DFT results

rhombohedral thulium indium telluride Tm₂InTe (R3̄m); DFT-r2SCAN (remark: 4f moments left out); magnetic moment per formula unit 0.00 μB
KHTeO3 (P1); r2SCAN+rVV10; net magnetic moment 0.00 μB per formula unit
T′-phase CuNd₂O₄; r2SCAN+U (remark: in its own antiferromagnetic order; 4f moments left out); net magnetic moment 0.00 μB/formula unit
PrNiAs2 (P4/nmm); DFT-r2SCAN (remark: 4f moments left out); net magnetic moment 0.00 μB per formula unit
orthorhombic lithium mercury sulfide Li₂HgS₂ (Pna2₁); r2SCAN+rVV10; magnetic moment per formula unit 0.00 μB
hexagonal Cu-Co-Al compound CuCoAl (P6̄2m); DFT-r2SCAN (remark: another spin order may be lower); total magnetic moment per formula unit 0.95 μB
rhombohedral Tl₃Sb₄O₁₂ (R3̄); DFT-r2SCAN; total magnetic moment 0.00 μB/formula unit
monoclinic lanthanum tantalum oxide La₅Ta₂O₁₂ (C2/m); DFT-r2SCAN; net moment 0.00 μB/formula unit